First-principles data

## GaHfN$_{2}$F (P$\bar{6}$m2)
PBE results
unit-cell volume: 62.40 Å³
number of atoms in the cell: 5
volume per atom: 12.48 Å³

## BaY2MnO5 (Pnma)
r2SCAN+U results
unit cell volume (36 atoms): 510.1 Å³

## SnTe$_{2}$ (P$\bar{3}$m1)
r²SCAN results
conventional cell volume (3 atoms): 103.0 Å³
volume per atom: 34.33 Å³

## Hf4Ti2In3 (C2/m)
r²SCAN results
cell volume (18 atoms): 373.1 Å³

## HfSn$_{3}$O$_{8}$ (Pmmm)
PET-OMAD-S+D3(BJ) (machine-learned potential) results
unit cell volume (Z = 1): 128.6 Å³
volume per atom: 10.71 Å³

## FeAsSe (P21/c)
HSE06 results
cell volume V: 184.6 Å³
number of atoms in the cell: 12

## InAlTe$_{3}$ (Cmc2$_{1}$)
r2SCAN+D3(BJ) results
cell volume (Z = 4): 648.6 Å³

## MnCo$_{2}$Ir (P4/nmm)
r²SCAN results
unit cell volume: 492.8 Å³
number of atoms in the cell: 40
volume per atom: 12.32 Å³

## Pd4Ga3Sn (R3)
r²SCAN results
volume of the conventional unit cell (hexagonal axes, 24 atoms): 378.2 Å³

## Ga$_{2}$Al$_{2}$PAs$_{3}$ (Fmm2)
OFR2 results
unit cell volume: 703.0 Å³
number of formula units Z: 4

## NbW$_{2}$TaSi$_{5}$ (Cm)
PBEsol results
volume of the conventional unit cell (Z = 2): 264.2 Å³

## Ti3CN2 (Fmmm)
PET-OMat-S (machine-learned potential) results
conventional cell volume (24 atoms): 235.3 Å³

## U2N2Se (P-3m1)
r²SCAN results
cell volume: 89.55 Å³
number of atoms in the cell: 5

## wurtzite-derived Mg$_{2}$PN$_{3}$
LAK results
conventional cell volume: 259.2 Å³
number of atoms in the cell: 24

## Bi$_{2}$CSe (Cm)
PBE results
volume of the unit cell: 186.2 Å³
number of formula units Z: 2

## Cs2PbH4 (I4/mmm)
PBEsol results
volume of the unit cell (14 atoms): 322.5 Å³
volume per atom: 23.04 Å³

## Co$_{2}$V$_{2}$O$_{7}$ (C2/c)
r2SCAN+U results
unit cell volume: 590.9 Å³
number of formula units Z: 4

## MgCdIn (F-43m)
rMS-RPBEl results
volume of the conventional unit cell (12 atoms): 305.0 Å³

## GaBiTe$_{2}$ (P$\bar{1}$)
LDA results
unit cell volume: 235.2 Å³
number of formula units Z: 2

## HfAlTaN$_{3}$ (P3m1)
LDA results
volume of the conventional unit cell (6 atoms): 60.02 Å³
volume per atom: 10.00 Å³

## Sc$_{3}$Bi$_{2}$Se (Fddd)
r²SCAN results
unit cell volume: 2381 Å³
number of formula units Z: 16

## Sn$_{2}$GeSi (P$\bar{4}$m2)
MACE-MPA-0 (machine-learned potential) results
conventional cell volume: 111.3 Å³
number of formula units Z: 1

## NaAlSiTe$_{4}$ (I$\bar{4}$)
SevenNet-l3i5 (machine-learned potential) results
unit cell volume (Z = 2): 496.9 Å³

## Tl$_{2}$MgSiSe$_{4}$ (P4/nbm)
r2SCAN+rVV10 results
cell volume V (16 atoms): 423.0 Å³